Computed values

## La₅CSe₄ (space group I4, tetragonal)
DFT (PBEsol) results
unit cell volume: 521.0 Å³
number of formula units Z: 2

## HfWS₄ (space group Imma, orthorhombic)
PET-OMAD-S (machine-learned potential) results
unit cell volume (24 atoms): 454.4 Å³

## LuIn3Al8Sb12 (space group P1)
HSEsol results
unit cell volume (Z = 1): 737.5 Å³

## GeSi₄C₅ (space group Imm2, orthorhombic)
PET-OMat-S (machine-learned potential) results
unit cell volume: 216.0 Å³
number of atoms in the cell: 20